First-principles data

Compound, Space group, Functional, Calculated Eg [eV]
monoclinic Cs3CuMn2Cl9, "C2/m, monoclinic", HSE, 1.55